## LiCaIn2 (F-43m)
DFT-PBEsol results
unit cell volume: 368.7 Å³
number of atoms in the cell: 16
volume per atom: 23.05 Å³

## HfZr2N3 (Cmcm)
PET-OMAD-S (machine-learned potential) results
unit cell volume (24 atoms): 279.3 Å³
volume per atom: 11.64 Å³